DFT results

crystal; symmetry; method; result
hexagonal MoC2; P6222, no. 180; DFT (PBE); "cell volume V 78.99 Å³; number of atoms in the cell 9"
trigonal RhCuF6; P-31c, no. 163; DFT (r2SCAN); "cell volume V 179.9 Å³; number of atoms in the cell 16"
rock salt indium monoantimonide; Fm-3m, no. 225; PET-OMAD-S (machine-learned potential); "cell volume V 219.5 Å³; number of atoms in the cell 8"
chalcopyrite cadmium germanium diarsenide; -; rSCAN; "cell volume V 403.7 Å³; number of formula units Z 4; volume per atom 25.23 Å³"